* RbMnFeF6 (Imma): PBE net magnetization 0.00 μB/atom
* KCuThSe3 (Cmcm): PBE net magnetization 0.00 μB/atom
* CsRbCN2 (P-3m1): r²SCAN net magnetization 0.00 μB/atom
* tungsten tetraboride (P63/mmc): PBE net magnetization 0.00 μB/atom
* Ba2AmZrO6 (P4/mmm): r²SCAN net magnetization 0.00 μB/atom
* YAlCl6 (P312): r²SCANh net magnetization 0.00 μB/atom
* NaCrON (I212121): r²SCAN+rVV10 net magnetization 0.50 μB/atom
* NaMgSb (P4/nmm): r²SCAN+rVV10 net magnetization 0.00 μB/atom
* AgAuBr2 (C2/m): r²SCAN+rVV10 net magnetization 0.00 μB/atom
* Cs2BaO2 (I-42d): HSE06 net magnetization 0.00 μB/atom
* elpasolite Rb2KGaF6: r²SCAN+rVV10 net magnetization 0.00 μB/atom
* SrCa(CO3)2 (P21/c): r²SCAN net magnetization 0.00 μB/atom